With r2SCAN, we obtain for ordered Hg0.5Zn0.5Te (P-4m2) a VRH shear modulus G of 18.65 GPa, a Hill-averaged Young's modulus of 49.09 GPa, an elastic modulus C11 of 73.66 GPa, an elastic modulus C12 of 22.51 GPa and an elastic modulus C13 of 36.96 GPa. Calculations on KGeP (R3m) with r2SCAN+rVV10 yield a m*_DOS,e of 1.27 mₑ, a smallest principal value of the conduction-band effective mass tensor of 0.26 mₑ, a largest principal value of the conduction-band effective mass tensor of 0.78 mₑ, an interband spacing to the next-higher band at the electron band edge of 1.59 eV, a m*_DOS,h of 1.17 mₑ and a hole effective mass in the lightest direction of 0.16 mₑ. Calculations on Al2V (P6/mmm) with r2SCAN yield a calculated band-gap energy of 0.0 eV. With r2SCAN, we obtain for Au2CaO4 (I4_1/a) an enthalpy of formation of -1.2 eV atom⁻¹. Calculations on ZnSiN2 (R3m) with PBE (remark: doubtful) yield a ⟨ε∞⟩ of 6.252. With PBEsol, we obtain for TiSiC2 (P3m1) a Debye characteristic temperature from elastic data of 686.0 K. With optB86b-vdW, we obtain for β-AlCo (ε_[001] = -1%, uniaxial) a volume per atom of 11 A^3/atom. Calculations on TaW3B4 (Pmm2) with PBEsol yield a ρ(300 K) of 13 μΩ-cm. Calculations on delafossite LaCuO2 (R-3m) with PBE yield an enthalpy of formation of -2.3 eV atom⁻¹. With PBEsol, we obtain for Rh2Ni3La (Cmmm) a ρ_max/ρ_min over crystal directions of 1.16, a minimum eigenvalue of the electron-phonon resistivity tensor ρe-ph at 300 K of 24.15 μΩ-cm, a ρ(300 K) for 8 nm × 8 nm wire of 31.3 μΩ-cm, a τ_Drude(300 K) of 11.0 fs, a PBEsol plasma energy of 4.19 eV and a phonon-limited electrical resistivity at 77 K from the Ziman formula of 4.22 μΩ-cm. Calculations on Rb2FeSO4F2 (P2_1/m) (double counting: following, kelvin: 600) with PBEsol+DMFT at 600 K yield a magnetic-ion character at the poorer band edge in DMFT, set to 0 if gapless or if a wide band determines the gap of 86 %. With a learned potential, quasi-harmonic to first order, on a structure that the potential relaxed and DFT didn't, we obtain for Co3Ge7 (Im-3m) a direction-averaged linear CTE at 300 K (MLIP) of 13.6 ×10⁻⁶ K⁻¹, a mean linear thermal expansion coefficient from 300 to 1000 K predicted by a machine-learning potential of 14.3 ×10⁻⁶ K⁻¹, a thermodynamic Grüneisen parameter at 300 K computed with a machine-learned interatomic potential of 1.95, a constant-volume temperature derivative of pressure at 300 K from a machine-learned force field of 5.17 MPa/K, a linear thermal expansion coefficient along the a axis at 300 K from a machine-learning potential of 13.6 ×10⁻⁶ K⁻¹ and a coefficient of thermal expansion in the b direction at 300 K calculated with a machine learning interatomic potential of 13.6 ×10⁻⁶ K⁻¹. Calculations on Cu2Ca3O4I2 (I4/mmm) with r2SCAN+rVV10 yield a density ρ of 4.88 g/cm^3, an energy above the convex hull of competing phases of -8 meV atom⁻¹ and a cohesive energy Ec of 4.67 eV atom⁻¹. Calculations on AlLa7 (P4/mmm) with r2SCAN yield a volume per atom of 34 A^3/atom. With r2SCAN+rVV10, we obtain for CaIn2Te4 (I422) an enthalpy of formation of -0.8 eV atom⁻¹. Calculations on LaSbO2Cl2 (Cm) with r2SCAN yield an enthalpy of formation of -2.4 eV atom⁻¹.